DFT results

Task: estimate the r2SCAN-L result for NbPd4 (I4/m).
Answer: cell volume V 155.5 Å³, number of atoms in the cell 10 and volume per atom 15.55 Å³

Q: What does rev-vdW-DF2 give for HfS3SeZr (P3m1, no. 156)?
A: The volume of the conventional unit cell is 137.3 Å³ and the number of formula units Z is 1.

Task: estimate the GGA-PBEsol result for AuCuInLi (F-43m, no. 216).
Answer: volume of the conventional unit cell (16 atoms) 242.7 Å³

Q: What does GGA-PBEsol give for AgAl3Zn2 (P2/m, no. 10)?
A: The cell volume V (Z = 1) is 94.22 Å³.

Q: What does r2SCAN+D3(BJ) give for AlGa3P4 (Amm2)?
A: The unit-cell volume is 338.1 Å³, the number of formula units Z is 2 and the volume per atom is 21.13 Å³.

Q: What does PET-MAD-S 1.6 (machine-learned potential) give for B-ditantalum pentoxide?
A: The unit cell volume is 334.3 Å³, the number of formula units Z is 4 and the volume per atom is 11.94 Å³.

Task: estimate the r2SCAN+D3(BJ) result for CaCdI6Sr (P312, no. 149).
Answer: unit cell volume 369.7 Å³, number of atoms in the cell 9 and volume per atom 41.07 Å³

Task: estimate the r2SCAN+rVV10 result for 2H-tantalum disulphide.
Answer: conventional cell volume 117.0 Å³ and number of formula units Z 2